{"formula": "K5HBr4", "sg": "I4/mmm", "xc": "r2SCAN+rVV10", "field gradient Vzz (H) [×10²¹ V/m²]": 0.039, "field gradient's asymmetry (H)": 0.00, "quadrupole coupling size (H) [MHz]": 0.0027, "highest NQR line (H) [MHz]": 0.002}